First-principles data

r2SCAN run on HfZr2FeRh2Al3 (space group No. 38) finished: net moment = 0.00 μB/formula unit
r2SCAN run on Sr3Sc2O6 (space group No. 139) finished: net moment = 0.00 μB/formula unit
r2SCAN+rVV10 run on RbThAgPo3 (space group No. 63) finished: net moment = 0.00 μB/formula unit
r2SCAN run on Th2Mn2Ge2C (space group No. 12) finished: net moment = 0.00 μB/formula unit
PBE run on scheelite-type rubidium periodate finished: net moment = 0.00 μB/formula unit
HSE06 run on Mn4Rh4CoIr3Si4 (space group No. 215) (remark: another spin order may be lower) finished: net moment = 20.08 μB/formula unit
r2SCAN+rVV10 run on NbPt5Si2 (space group No. 124) finished: net moment = 0.00 μB/formula unit
r2SCAN+U run on MnV4O5 (space group No. 166) finished: net moment = 0.00 μB/formula unit